DFT results

Sr₃ZnCoO₆ in C2/c, No. 15 (for T = 300 K) was studied in r²SCAN+U, where its third- to second-order force ratio F3/F2 in percent at classical thermal displacements equals 14, its Γ_4ph as a percentage of Γ_total for heat-carrying phonons equals 7 and its coherences' conductivity κC as a percentage of total lattice thermal conductivity equals 14.
Within r²SCAN, niobium dioxide in I4₁/a, No. 88 (for T = 600 K) is found to have a third- to second-order force ratio F3/F2 in percent at classical thermal displacements of 22, a Γ_4ph as a percentage of Γ_total for heat-carrying phonons of 7 and a coherences' conductivity κC as a percentage of total lattice thermal conductivity of 21.
Within r²SCAN, Ag₂InAlO₄ in P3̄m1, No. 164 (for T = 600 K) is found to have a third- to second-order force ratio F3/F2 in percent at classical thermal displacements of 24, a Γ_4ph as a percentage of Γ_total for heat-carrying phonons of 17 and a coherences' conductivity κC as a percentage of total lattice thermal conductivity of 5.
Within r²SCAN, Sr3Co(CN)3 in P63/m (at 300 K) is found to have a third- to second-order force ratio F3/F2 in percent at classical thermal displacements of 17.
Within r²SCAN+U, Rb3Sr2UO6 in C2/m (at 300 K) is found to have a third- to second-order force ratio F3/F2 in percent at classical thermal displacements of 18, a Γ_4ph as a percentage of Γ_total for heat-carrying phonons of 13 and a coherences' conductivity κC as a percentage of total lattice thermal conductivity of 8.
Within r²SCAN+rVV10, BiScTe₃ in R3m, No. 160 (for T = 600 K) is found to have a third- to second-order force ratio F3/F2 in percent at classical thermal displacements of 29, a Γ_4ph as a percentage of Γ_total for heat-carrying phonons of 13 and a coherences' conductivity κC as a percentage of total lattice thermal conductivity of 7.
Within r²SCAN+rVV10, La₃CuSiSe₇ in P6₃, No. 173 (for T = 600 K) is found to have a third- to second-order force ratio F3/F2 in percent at classical thermal displacements of 25, a Γ_4ph as a percentage of Γ_total for heat-carrying phonons of 8 and a coherences' conductivity κC as a percentage of total lattice thermal conductivity of 21.
Ag₂ZnSiTe₄ in I4̄2m, No. 121 (for T = 300 K) was studied in r²SCAN+rVV10, where its third- to second-order force ratio F3/F2 in percent at classical thermal displacements equals 22, its Γ_4ph as a percentage of Γ_total for heat-carrying phonons equals 23 and its coherences' conductivity κC as a percentage of total lattice thermal conductivity equals 9.
GaSe₂ in P1̄, No. 2 (for T = 300 K) was studied in r²SCAN+rVV10, where its third- to second-order force ratio F3/F2 in percent at classical thermal displacements equals 19, its Γ_4ph as a percentage of Γ_total for heat-carrying phonons equals 15 and its coherences' conductivity κC as a percentage of total lattice thermal conductivity equals 1.
Within r²SCAN, LiLa₄AuO₈ in Cmmm, No. 65 (for T = 300 K) is found to have a third- to second-order force ratio F3/F2 in percent at classical thermal displacements of 16, a Γ_4ph as a percentage of Γ_total for heat-carrying phonons of 11 and a coherences' conductivity κC as a percentage of total lattice thermal conductivity of 9.
Within r²SCAN, copper selenate in P1̄, No. 2 (for T = 300 K) is found to have a third- to second-order force ratio F3/F2 in percent at classical thermal displacements of 17.
Within r²SCAN+U, majindeite (Mg₂Mo₃O₈) (for T = 600 K) is found to have a third- to second-order force ratio F3/F2 in percent at classical thermal displacements of 17, a Γ_4ph as a percentage of Γ_total for heat-carrying phonons of 4 and a coherences' conductivity κC as a percentage of total lattice thermal conductivity of 6.